With r2SCAN meta-GGA, we obtain for MoNi4Ru (space group Cmcm) a Mo magnetic moment of -0.03 μB and a Ru magnetic moment of 0.09 μB.

Calculations on Al12Rh4Eu3 (space group P63/mmc) with r2SCAN meta-GGA yield a Eu magnetic moment of 6.75 μB.

With r2SCAN meta-GGA, we obtain for Rh3Ni3Ti2 (space group Pmmm) a Ti magnetic moment of -0.18 μB.

With r²SCAN+U, we obtain for NiRhO2 (space group R-3m) a Ni magnetic moment of 1.42 μB, a Rh magnetic moment of -0.79 μB and an O magnetic moment of -0.11 μB.